First-principles data

Compound  Method  Result
YNiBi (110) [F-43m]/ZnGeP2 (110) [I-42d]  r²SCAN+rVV10  work of separation W_sep 1.69 J m-2; shortest interatomic distance across the interface 2.20 Å; interfacial dipole shift -1.28 eV
TiN (001)/Ta2C (01−12) interface  r²SCAN+rVV10  work of separation W_sep 2.27 J m-2; work of adhesion W_ad (at most 2γ_metal) 2.27 J m-2; contact angle θ 74 degrees; interfacial separation 2.15 Å
Al (100) [Fm-3m]/Yb3Si5 (10-10) [P-62m]  r²SCAN+rVV10  work of separation W_sep 1.71 J m-2; shortest interatomic distance across the interface 2.48 Å
CdCN2 (01-12) [R-3m]/SrTiO3 (100) [Pm-3m]  r²SCAN+rVV10  work of separation W_sep 1.08 J m-2; shortest interatomic distance across the interface 2.21 Å; interfacial dipole shift -0.486 eV